crystal & symmetry & functional & remark & result \\
\hline
H₃OCl & R3m & LDA & doubtful: it relaxed to a cell whose proportions differ from the given one's by over 8% & volume of the unit cell (hexagonal axes, Z = 3) 148.7 Å³ \\
ordered BaNiSi₁.₅Ge₀.₅ & Pm & PET-OMat-S (machine-learned potential) & - & volume of the unit cell (8 atoms) 167.0 Å³; volume per atom 20.88 Å³ \\